DFT (r2SCAN) run on Au₅Ag₆Pd [C2/m] finished: conventional cell volume (24 atoms) = 411.1 Å³
MACE-MPA-0 (machine-learned potential) run on B1 lead telluride finished: conventional cell volume = 283.0 Å³, number of atoms in the cell = 8, volume per atom = 35.37 Å³
DFT (PBEsol) run on CuVI₂F [C2/m] finished: conventional cell volume (Z = 2) = 224.0 Å³
DFT (PBEsol) run on LiZrRhSn [F-43m] finished: conventional cell volume (Z = 4) = 261.7 Å³, volume per atom = 16.36 Å³
GFN1-xTB (tight binding) run on Ti₄Se₅ [I4/m] finished: conventional cell volume (Z = 2) = 356.2 Å³
DFT (PBEsol) run on Pt₅Mo₃ [P4/mmm] finished: conventional cell volume (8 atoms) = 119.5 Å³
r2SCAN+D3(BJ)-ATM run on WScCa₂S₃O₃ [P1] finished: conventional cell volume (Z = 1) = 169.6 Å³
r2SCAN+D3(BJ) run on Pd7Tl [Fm-3m] finished: conventional cell volume = 493.2 Å³, number of formula units Z = 4
DFT (r2SCAN) run on PbTi₂B [Cmcm] finished: conventional cell volume (Z = 4) = 272.3 Å³, volume per atom = 17.02 Å³
DFT (r2SCAN) run on Mg4PtSn3 [P4/mmm] finished: conventional cell volume = 170.8 Å³, number of atoms in the cell = 8
DFT (r2SCAN) run on BeV₂₀Si₄C₇ [Cmm2] finished: conventional cell volume (64 atoms) = 686.1 Å³
MS-PBEl run on Sn2Ge3C [Imm2] finished: conventional cell volume (12 atoms) = 267.4 Å³, volume per atom = 22.28 Å³
r2SCAN+SOC run on Y₃La₅Mg₄ [I4/mmm] finished: conventional cell volume = 763.8 Å³, number of formula units Z = 2
DFT (PBEsol) run on W [Im-3m] finished: conventional cell volume = 31.41 Å³, number of atoms in the cell = 2, volume per atom = 15.70 Å³
PET-OMat-S (machine-learned potential) run on Mn2CuAu3 [Cmmm] (remark: doubtful: it relaxed to a cell whose proportions differ from the given one's by over 8%) finished: conventional cell volume (Z = 2) = 191.5 Å³
vdW-DF-C09 run on rhombohedral PZO [R3c] finished: conventional cell volume (hexagonal axes, Z = 6) = 426.8 Å³